Simulation summary

DFT-r2SCAN gives GaO<sub>4</sub>P [P2<sub>1</sub>] a shear modulus G of 15.0 GPa, a Young's modulus of 36.9 GPa, a Poisson ratio (ν) of 0.23, a calculated density of 3.04 g cm⁻³, a K of 21.7 GPa and a universal anisotropy factor A<sub>U</sub> of 1.6. Experiment gives GaO4P (α-quartz homeotype, P3121) a density of 3.57 g/cm³ (single crystal, 298 K). DFT-r2SCAN predicts that ZrCoGa [P-62m] has a shear modulus G of 72.5 GPa, a Young's modulus of 186 GPa, a Poisson ratio (ν) of 0.28, a calculated density of 7.86 g cm⁻³, a K of 144 GPa and a universal anisotropy factor A<sub>U</sub> of 0.57. DFT-r2SCAN predicts that pyrochlore In<sub>2</sub>Mn<sub>2</sub>O<sub>7</sub> has a shear modulus G of 109 GPa and a Young's modulus of 281 GPa. r2SCAN+U+rVV10 gives CF<sub>11</sub>FeO<sub>3</sub>Sb<sub>2</sub> [P1] a shear modulus G of 9 GPa and a Young's modulus of 22 GPa. DFT-r2SCAN predicts that AlIn<sub>3</sub>La<sub>3</sub> [C2/m] has a shear modulus G of 27.6 GPa, a Young's modulus of 70.6 GPa, a Poisson ratio (ν) of 0.28, a calculated density of 6.22 g cm⁻³, a K of 53.3 GPa and a universal anisotropy factor A<sub>U</sub> of 0.94. DFT-r2SCAN gives Ta3GeC2 [P63/mmc] a shear modulus G of 114 GPa and a Young's modulus of 297 GPa. DFT-r2SCAN gives filled skutterudite As<sub>12</sub>CaRu<sub>4</sub> a shear modulus G of 73.2 GPa, a Young's modulus of 186 GPa, a Poisson ratio (ν) of 0.27, a calculated density of 7.18 g cm⁻³, a K of 133 GPa and a universal anisotropy factor A<sub>U</sub> of 0.01. DFT-r2SCAN gives Sc3Ru3AsP2 [P-62m] a shear modulus G of 100 GPa, a Young's modulus of 254 GPa, a Poisson ratio (ν) of 0.27, a calculated density of 6.91 g cm⁻³, a K of 182 GPa and a universal anisotropy factor A<sub>U</sub> of 0.03.